Calculated properties

Sn3Zr8SiGe4 (Cm)
functional: PET-OMat-S (machine-learned potential)
volume of the unit cell: 655.8 Å³
number of formula units Z: 2

HfRhSr2O6 (Fm-3m)
functional: DFT-r2SCAN
volume of the conventional unit cell: 515.6 Å³
number of atoms in the cell: 40

VNa2CsO4 (I-42m)
functional: DFT-PBEsol
unit cell volume (16 atoms): 264.9 Å³

MoW2C3 (Cm)
functional: SevenNet-l3i5 (machine-learned potential)
unit cell volume (24 atoms): 253.5 Å³
volume per atom: 10.56 Å³

CeNaON (R-3m)
functional: DFT-r2SCAN
unit cell volume (hexagonal axes): 343.4 Å³
number of atoms in the cell: 24
volume per atom: 14.31 Å³

FeV2 (I4/mmm)
functional: DFT-r2SCAN
cell volume V: 76.92 Å³
number of atoms in the cell: 6

HfPd5 (Cmmm)
functional: DFT-r2SCAN
unit cell volume: 186.7 Å³
number of formula units Z: 2

In4Fe3CoO12 (P2_1/m)
functional: r2SCAN+U
unit cell volume: 470.4 Å³
number of formula units Z: 2

Al6NiCu2Co3 (Pm)
functional: DFT-PBEsol
unit-cell volume (Z = 1): 142.3 Å³

PuScK2S4 (P2/m)
functional: r2SCAN+rVV10
unit cell volume (8 atoms): 198.2 Å³

La6TaO12 (R-3)
functional: DFT-r2SCAN
unit-cell volume (hexagonal axes, 57 atoms): 916.6 Å³
volume per atom: 16.08 Å³

AgCaSb (Pnma)
functional: DFT-PBE
unit cell volume (Z = 4): 304.0 Å³

ZrTi3 (Cmcm)
functional: PET-OMat-S (machine-learned potential)
cell volume V (16 atoms): 302.2 Å³

α-GaCuO2
functional: r2SCAN0
cell volume V (hexagonal axes): 128.6 Å³
number of atoms in the cell: 12
volume per atom: 10.72 Å³

TiNbCN (I-4m2)
functional: PET-MAD-S 1.6 (machine-learned potential)
cell volume V (Z = 4): 167.5 Å³

CdS2 (Pbca)
functional: r2SCAN+rVV10
cell volume: 508.8 Å³
number of formula units Z: 8

CoCu3 (Fm-3m)
functional: DFT (LDA)
remark: doubtful
unit-cell volume: 171.4 Å³
number of atoms in the cell: 16

FeLi2Cs2O4 (P-1)
functional: r2SCAN+U
unit cell volume (Z = 2): 297.5 Å³

VNbF6 (Fm-3m)
functional: r2SCAN+U
cell volume (32 atoms): 525.8 Å³

SnAg2SbS4 (Pmn2_1)
functional: r2SCAN+rVV10
unit-cell volume (16 atoms): 333.3 Å³

In3AlSr4 (Pm)
functional: DFT-r2SCAN
cell volume V: 289.6 Å³
number of atoms in the cell: 8

chalcopyrite ZnSiP2 (I-42d)
functional: r2SCANh
unit cell volume: 302.2 Å³
number of formula units Z: 4
volume per atom: 18.89 Å³

ScPd2LiTe2 (P-4m2)
functional: DFT-r2SCAN
conventional cell volume (Z = 1): 127.0 Å³

LiNpBr6 (R-3)
functional: r2SCAN+rVV10
volume of the conventional unit cell (hexagonal axes): 719.0 Å³
number of formula units Z: 3

Ag3PtGa3Ge2 (P-62m)
functional: DFT-r2SCAN
unit cell volume: 159.1 Å³
number of atoms in the cell: 9

CoIrRuTa (Pmmm)
functional: DFT-PBEsol
volume of the unit cell: 54.37 Å³
number of formula units Z: 1

BaBrI (F-43m)
functional: PET-MAD-S 1.6 (machine-learned potential)
cell volume V: 518.4 Å³
number of formula units Z: 4
volume per atom: 43.20 Å³

CsSnVSe4 (P21)
functional: r2SCAN+rVV10
cell volume: 446.6 Å³
number of formula units Z: 2
volume per atom: 31.90 Å³

Ag3Ba2Ge (Pmm2)
functional: DFT-r2SCAN
unit-cell volume (Z = 1): 177.2 Å³

Mo4TaNb (Cmm2)
functional: DFT-PBEsol
unit cell volume: 191.9 Å³
number of atoms in the cell: 12
volume per atom: 15.99 Å³

Co16NiFe (C2/m)
functional: DFT-r2SCAN
volume of the unit cell (Z = 2): 391.1 Å³

α-ZrNI (Pmmn)
functional: vdW-DF3-opt2
unit cell volume: 144.5 Å³
number of atoms in the cell: 6